Simulation summary

[PBEsol] intermetallic Mn2Fe2PtNi3 [I4mm]: volume of the unit cell = 181.6 Å³, number of formula units Z = 2
[r2SCAN] Pb6SiSe8 [F-43m]: volume of the unit cell (60 atoms) = 2360 Å³
[PBE+U] cesium cobalt chromium fluoride CsCoCrF7 [Cmcm]: volume of the unit cell = 635.2 Å³, number of atoms in the cell = 40
[PBEsol+D3(BJ)] Ba8As4SeS [F-43m]: volume of the unit cell (56 atoms) = 2307 Å³, volume per atom = 41.20 Å³
[SG4] HfNi2Si2 [I4/mmm]: volume of the unit cell = 132.3 Å³, number of atoms in the cell = 10, volume per atom = 13.23 Å³
[MACE-MPA-0 (machine-learned potential)] tantalum oxide Ta2O5 [Cmmm]: volume of the unit cell = 198.8 Å³, number of formula units Z = 2
[PET-OMAD-S (machine-learned potential)] LiIrGa2 [Fm-3m]: volume of the unit cell = 217.3 Å³, number of formula units Z = 4
[PBE] CaRhIn [Pnma]: volume of the unit cell = 268.1 Å³, number of atoms in the cell = 12, volume per atom = 22.34 Å³
[PET-OMat-S (machine-learned potential)] intermetallic Au4InBi [R3]: volume of the unit cell (hexagonal axes, Z = 3) = 383.7 Å³
[r2SCAN] intermetallic Li3Cu13 [Amm2]: volume of the unit cell = 369.9 Å³, number of atoms in the cell = 32
[PBEsol] strontium lead niobium oxide SrPbNb2O8 [C2/m]: volume of the unit cell = 407.8 Å³, number of atoms in the cell = 24
[LDA] vanadium cobalt silicide VCoSi [F-43m]: volume of the unit cell = 150.9 Å³, number of atoms in the cell = 12
[vdW-DF-cx] Ba2MgI6 [P-3]: volume of the unit cell (9 atoms) = 336.2 Å³
[r2SCAN] intermetallic Co3Ni4ZnGa4 [P3m1]: volume of the unit cell (24 atoms) = 282.0 Å³
[optB88-vdW] InAlN2 [R-3m]: volume of the unit cell (hexagonal axes) = 131.5 Å³, number of atoms in the cell = 12
[PET-MAD-S 1.6 (machine-learned potential)] 2H Cu3Al martensite: volume of the unit cell = 96.24 Å³, number of formula units Z = 2
[PBEsol] RhNi6AgAl8 [Cmmm]: volume of the unit cell = 396.8 Å³, number of formula units Z = 2
[MACE-MPA-0 (machine-learned potential)] zinc blende NiN: volume of the unit cell (Z = 4) = 78.34 Å³, volume per atom = 9.792 Å³
[LDA] MgPtPdAl [F-43m]: volume of the unit cell (16 atoms) = 228.8 Å³
[GFN1-xTB (tight binding)] Al3PAs2 [Cm]: volume of the unit cell = 257.6 Å³, number of formula units Z = 2, volume per atom = 21.46 Å³
[PBE+D3(BJ)] aluminum nitride AlN [F-43m]: volume of the unit cell (8 atoms) = 83.34 Å³
[r²SCAN+rVV10] barium hafnium sulfide BaHfS3 [Pm-3m]: volume of the unit cell (5 atoms) = 123.2 Å³
[r2SCAN] La3Ir7B2 [R-3m]: volume of the unit cell (hexagonal axes) = 598.0 Å³, number of formula units Z = 3, volume per atom = 16.61 Å³
[MACE-MPA-0 (machine-learned potential)] AgCuAs2S2 [Pmn21]: volume of the unit cell (12 atoms) = 265.1 Å³, volume per atom = 22.09 Å³
[SevenNet-0 (machine-learned potential)] nickel germanide NiGe2 [Fm-3m]: volume of the unit cell (12 atoms) = 190.0 Å³
[r2SCAN] Ti16C5N3 [Cm]: volume of the unit cell (48 atoms) = 617.8 Å³
[r²SCAN+rVV10] Ru2Te3Se [Pm]: volume of the unit cell = 138.5 Å³, number of formula units Z = 1
[LDA] AlIn3NSb3 [R3m]: volume of the unit cell (hexagonal axes, Z = 3) = 633.0 Å³
[r2SCAN] Y2Fe2RhIr2B4 [Fmmm]: volume of the unit cell (Z = 4) = 558.8 Å³
[r²SCAN+D3(BJ)] Al3B5N8 [P3m1]: volume of the unit cell (16 atoms) = 160.9 Å³
[PBEsol] Y3AlGeO8 [Cm]: volume of the unit cell = 335.5 Å³, number of formula units Z = 2, volume per atom = 12.90 Å³
[PET-OMAD-S (machine-learned potential)] NaAuS2 [C2/m]: volume of the unit cell = 177.8 Å³, number of atoms in the cell = 8